tetragonal Sc3AuO [No. 140], V_Au^0, 30-atom host supercell, chemical potentials taken from the elemental phases
functional: DFT-HSE06
remark: doubtful: it includes the strain energy of another functional's geometry
formation energy: 4.42 eV

orthorhombic GaAlS3 [No. 62], V_Al^0, 40-atom host supercell, chemical potentials taken from the elemental phases
functional: DFT-r2SCAN
remark: doubtful: the cell, or its vacuum, may be too small for this result
formation energy: 5.13 eV

La2Ti2O7 [Cmc21], neutral O vacancy, site 4a at 0 0.38 0.81, O-rich
functional: DFT-r2SCAN
formation energy: 5.66 eV

tetragonal Zr3RuFe2 [No. 123], V_Zr^0 (8-fold site), 24-atom host supercell, chemical potentials taken from the elemental phases
functional: DFT-PBEsol
formation energy: 4.06 eV

Na2Pd3O4 [Immm], neutral O vacancy, 36-atom cell, from the pure elements
functional: OFR2
remark: doubtful: it includes the strain energy of another functional's geometry
formation energy: 3.06 eV

tetragonal CuSbAs2 [No. 122], V_Sb^0, at the Sb-rich extreme
functional: r2SCAN+rVV10
remark: ends as As on Sb's site beside a vacancy of As
formation energy: 0.55 eV

monoclinic Y6GaAs2Se3 [No. 12], V_Y^0 (next to 2 As, 1 Ga and 3 Se), 36-atom host supercell, chemical potentials taken from the elemental phases
functional: PET-OMAD-S (machine-learned potential)
formation energy: 3.42 eV

monoclinic TaRu3 [No. 12], V_Ta^0, Ta-rich environment, 32 atoms per supercell
functional: PET-OMAD-S (machine-learned potential)
formation energy: 4.55 eV

B1 ScSe, V_Se^0, at the Se-rich extreme
functional: DFT-r2SCAN
formation energy: 4.07 eV

rhombohedral Ta2W3S9Se [No. 160], V_W^0 (site 3 of 3), 45-atom host supercell, chemical potentials taken from the elemental phases
functional: PET-OMat-S (machine-learned potential)
remark: doubtful: it includes the strain energy of another functional's geometry
formation energy: 5.44 eV

MoVS2Se2 [P-6m2], neutral Se-on-S antisite, 24-atom cell, from the pure elements
functional: DFT-r2SCAN
remark: doubtful: it includes the strain energy of another functional's geometry
formation energy: 0.30 eV

La2Au7Al3 [P2/m], neutral B interstitial, 24-atom cell, from the pure elements
functional: mBEEF
remark: doubtful: it includes the strain energy of another functional's geometry
formation energy: 1.96 eV

Cd4HgSeTe4 [Cm], neutral Hg-on-Cd antisite (next to 4 Te), 30-atom cell, from the pure elements
functional: DFT-r2SCAN
formation energy: 0.76 eV

Au7GaSn2Sb2 [I4/mmm], neutral Ga-on-Sn antisite, 24-atom cell, from the pure elements
functional: DFT-PBEsol
formation energy: 0.01 eV

Ti2PdN [P63/mmc], neutral Pd interstitial, 32-atom cell, from the pure elements
functional: r2SCAN+SOC
formation energy: 4.47 eV

tetragonal Ti3Ag4 [No. 139], Ag_Ti^0 (next to 6 Ag and 8 Ti), Ag-rich environment, 35 atoms per supercell
functional: DFT-PBEsol
formation energy: 1.02 eV

anticotunnite Cs2S, Kr_i^0, Cs-rich environment, 48 atoms per supercell
functional: DFT-r2SCAN
formation energy: 1.36 eV

Cu3PSe4 [Pmn21], neutral Cu vacancy, Cu-rich
functional: DFT-r2SCAN
formation energy: -0.04 eV

Ga6NP5 [C222], neutral Ga vacancy (next to 1 N), 24-atom cell, from the pure elements
functional: DFT-r2SCAN
formation energy: 4.30 eV

Ag2SnSbTe4 [P2/m], neutral Te-on-Sb antisite, 32-atom cell, from the pure elements
functional: DFT-PBEsol
formation energy: 0.37 eV

hexagonal GeNb3O6 [No. 193], V_Ge^0, at the Ge-rich extreme
functional: DFT-r2SCAN
remark: Another defect let the crystal relax to a form that is 14 meV per atom lower, so the crystal is unstable at 0 K, and these numbers are for the undistorted form
formation energy: 0.29 eV

tetragonal Sc5Bi4Te [No. 87], V_Bi^0, 30-atom host supercell, chemical potentials taken from the elemental phases
functional: DFT-HSE06
remark: doubtful: it includes the strain energy of another functional's geometry
formation energy: 3.34 eV

tetragonal Nb4CoAs [No. 124], Co_Nb^0, 24-atom host supercell, chemical potentials taken from the elemental phases
functional: DFT-PBEsol
formation energy: 1.29 eV

Zn7Al [C2/m], neutral Al vacancy, 32-atom cell, Al-rich
functional: DFT-PBEsol
remark: doubtful
formation energy: 0.35 eV

monoclinic Ga3AlN4 [No. 8], V_Al^0, at the Al-rich extreme
functional: DFT-r2SCAN
formation energy: 9.39 eV

VW2TaS8 [P3m1], neutral V interstitial, 36-atom cell, from the pure elements
functional: PET-OMat-S (machine-learned potential)
remark: doubtful: it includes the strain energy of another functional's geometry
formation energy: 1.82 eV

SrTaIr2Al [I-4m2], neutral Al-on-Ir antisite, 25-atom cell, from the pure elements
functional: DFT (LDA)
remark: doubtful: it includes the strain energy of another functional's geometry
formation energy: 1.27 eV

cubic MgMoFe4 [No. 216], Mo_Fe^0, 24-atom host supercell, chemical potentials taken from the elemental phases
functional: r2SCAN+rVV10
remark: doubtful: it includes the strain energy of another functional's geometry
formation energy: 0.39 eV

cubic SrYAl4 [No. 216], Sr_i^0, 24-atom host supercell, chemical potentials taken from the elemental phases
functional: MS1
remark: doubtful: it includes the strain energy of another functional's geometry
formation energy: 5.73 eV

ZrNi2 [Fd-3m], neutral Ni vacancy, Ni-rich
functional: DFT-r2SCAN
formation energy: 2.57 eV

cubic TiFe7 [No. 229], V_Fe^0 (next to 8 Fe), Ti-rich environment, 32 atoms per supercell
functional: DFT-r2SCAN
remark: doubtful
formation energy: 2.23 eV

trigonal Hf4ZrS8Te2 [No. 156], V_Te^0 (next to 3 Zr), 45-atom host supercell, chemical potentials taken from the elemental phases
functional: HSE06+D3(BJ)
remark: doubtful: it includes the strain energy of another functional's geometry
formation energy: 2.90 eV